{"compound": "YCu4Ge2", "space_group": "No. 65", "method": "r2SCAN", "energy above hull [meV/atom]": 57, "cohesive energy [eV/atom]": 4.26, "states at Fermi level [per eV per atom]": 0.27, "unenhanced Sommerfeld coefficient [mJ/(mol K²)]": 4.48, "density [g/cm³]": 7.59}
{"compound": "Ta6Ni16Ge7", "space_group": "Fm-3m", "method": "PET-OMat, by thermodynamic integration", "melting point by a universal potential [K]": 1188, "heat of fusion by a universal potential [kJ/mol]": 464, "change of volume on melting by a universal potential [%]": 4.9}
{"compound": "MoBO3", "space_group": "No. 167", "method": "harmonic phonons (r2SCAN, with PBEsol+U's Born charges)", "ratio of the lowest phonon gap's upper edge to its lower (1 if there is no gap) by r2SCAN": 1.19, "zero-point energy by r2SCAN [meV per atom]": 100.6, "vibrational entropy at 298 K by r2SCAN [J/(mol K)]": 67.5, "harmonic heat capacity at 298 K by r2SCAN [J/(mol K)]": 77.0}
{"compound": "CaCrTeO6", "space_group": "No. 163", "method": "r2SCAN", "vibrational entropy (50 K) [J/(mol K)]": 8.1, "vibrational entropy (100 K) [J/(mol K)]": 34.2, "vibrational entropy (200 K) [J/(mol K)]": 96.3, "vibrational entropy (298 K) [J/(mol K)]": 153.9, "vibrational entropy (600 K) [J/(mol K)]": 284.4, "vibrational entropy (1000 K) [J/(mol K)]": 392.4}
{"compound": "Cd6InSb4I3", "space_group": "No. 146", "method": "r2SCAN+rVV10, harmonic", "ratio of the lowest phonon gap's upper edge to its lower (1 if there is no gap) by r2SCAN": 1.09, "zero-point energy by r2SCAN [meV per atom]": 17.5, "vibrational entropy at 298 K by r2SCAN [J/(mol K)]": 708}
{"compound": "B19 TiAu", "space_group": "Pmma", "method": "PBEsol+DMFT", "electronic heat capacity coefficient γ [mJ/(mol K²)]": 15.720}
{"compound": "SrAuZn2Ga", "space_group": "I4mm", "method": "r2SCAN", "energy above hull [meV/atom]": 10, "cohesive energy [eV/atom]": 2.69, "states at Fermi level [per eV per atom]": 0.45, "unenhanced Sommerfeld coefficient [mJ/(mol K²)]": 5.35, "density [g/cm³]": 7.78, "formation energy with spin-orbit coupling [eV/atom]": -0.493}
{"compound": "Sr4Ag3Au", "space_group": "No. 25", "method": "r2SCAN", "energy above hull [meV/atom]": 1, "cohesive energy [eV/atom]": 2.82, "states at Fermi level [per eV per atom]": 0.61, "unenhanced Sommerfeld coefficient [mJ/(mol K²)]": 11.44, "density [g/cm³]": 5.83, "formation energy with spin-orbit coupling [eV/atom]": -0.424}
{"compound": "Zn2STe", "space_group": "P3m1", "method": "PBEsol", "lowest optical phonon at the zone centre (negative if imaginary) [cm⁻¹]": 47.76, "mean linear thermal expansion coefficient at 300 K [10⁻⁶/K]": 7.947, "thermal expansion coefficient across the c axis at 300 K [10⁻⁶/K]": 9.838, "thermal expansion coefficient along the c axis at 300 K [10⁻⁶/K]": 4.165, "mean Grüneisen parameter at 300 K": 0.857, "heat capacity at constant pressure at 300 K [J/(mol K)]": 94.44}
{"compound": "SrPt2In4", "space_group": "No. 62", "method": "r2SCAN", "energy above hull [meV/atom]": 20, "cohesive energy [eV/atom]": 3.95, "states at Fermi level [per eV per atom]": 0.40, "unenhanced Sommerfeld coefficient [mJ/(mol K²)]": 6.65, "density [g/cm³]": 9.95, "formation energy with spin-orbit coupling [eV/atom]": -0.681}
{"compound": "PbBiInO6", "space_group": "P42nm", "method": "r2SCAN", "energy above hull [meV/atom]": 15, "cohesive energy [eV/atom]": 3.92, "states at Fermi level [per eV per atom]": 0.019, "unenhanced Sommerfeld coefficient [mJ/(mol K²)]": 0.36, "density [g/cm³]": 8.51, "formation energy with spin-orbit coupling [eV/atom]": -1.111}
{"compound": "YNi3AuB", "space_group": "No. 191", "method": "r2SCAN", "isochoric heat capacity (50 K) [J/(mol K)]": 35.4, "isochoric heat capacity (100 K) [J/(mol K)]": 81.6, "isochoric heat capacity (200 K) [J/(mol K)]": 117.6, "isochoric heat capacity (298 K) [J/(mol K)]": 132.0, "isochoric heat capacity (600 K) [J/(mol K)]": 144.6, "isochoric heat capacity (1000 K) [J/(mol K)]": 147.6}